Simulation summary

| Crystal | Space group | Theory | Result |
|---|---|---|---|
| Fe13O14 | R-3 | r2SCAN+U | E above hull 42 meV/atom; DOS(EF) 0.46 per eV per atom; unrenormalized Sommerfeld coefficient γ0 29.2 mJ/(mol K²); calculated density 5.66 g/cm3 |
| Ra2CdRuO6 | Fm-3m | DFT (r2SCAN) | E above hull 0.0 meV/atom; E_coh per atom 4.67 eV/atom; DOS(EF) 0.51 per eV per atom; unrenormalized Sommerfeld coefficient γ0 12.0 mJ/(mol K²); calculated density 8.54 g/cm3; formation energy with SOC -1.936 eV/atom |
| LiCu5F12 | Cmmm | DFT (r2SCAN) | E above hull 17 meV/atom; E_coh per atom 3.70 eV/atom; DOS(EF) 0.29 per eV per atom; unrenormalized Sommerfeld coefficient γ0 12.2 mJ/(mol K²); calculated density 4.57 g/cm3 |
| Zr6PtC4 | Cmcm | DFT (r2SCAN) | E above hull 0.0 meV/atom; E_coh per atom 7.39 eV/atom; DOS(EF) 0.29 per eV per atom; unrenormalized Sommerfeld coefficient γ0 7.6 mJ/(mol K²); calculated density 7.84 g/cm3; formation energy with SOC -1.005 eV/atom |